{"compound": "1T-ZrS2", "space_group": "P-3m1", "method": "DFT-r2SCAN", "magnetic moment [μB/formula unit]": 0.00}
{"compound": "Ta2CsS4", "space_group": "Pmmn", "method": "DFT-r2SCAN", "magnetic moment [μB/formula unit]": 0.00}
{"compound": "Sr4Fe3RuO12", "space_group": "P4/mmm", "method": "r2SCAN+U", "magnetic moment [μB/formula unit]": 10.12}
{"compound": "ZrMnCuS4", "space_group": "Imma", "method": "DFT-r2SCAN", "magnetic moment [μB/formula unit]": 4.00}
{"compound": "HfO2", "space_group": "Pca21", "method": "DFT-r2SCAN", "magnetic moment [μB/formula unit]": 0.00}
{"compound": "ZnFeZr2", "space_group": "P4/mmm", "method": "DFT-r2SCAN", "magnetic moment [μB/formula unit]": 0.37}
{"compound": "VLaI5O16", "space_group": "P21/c", "method": "revPBE+D3", "magnetic moment [μB/formula unit]": 1.00}
{"compound": "La2AgKS4", "space_group": "Cmcm", "method": "r2SCAN+D3", "magnetic moment [μB/formula unit]": 0.00}
{"compound": "ZnMgK2F6", "space_group": "Fm-3m", "method": "r2SCAN+rVV10", "magnetic moment [μB/formula unit]": 0.00}
{"compound": "GaSbO4", "space_group": "P21212", "method": "DFT-r2SCAN", "magnetic moment [μB/formula unit]": 0.00}
{"compound": "Ni6Pd2Fe", "space_group": "C2/m", "method": "AM05", "magnetic moment [μB/formula unit]": 7.32}
{"compound": "Hf2Cr3Si", "space_group": "P63/mmc", "method": "DFT-r2SCAN", "magnetic moment [μB/formula unit]": 0.00}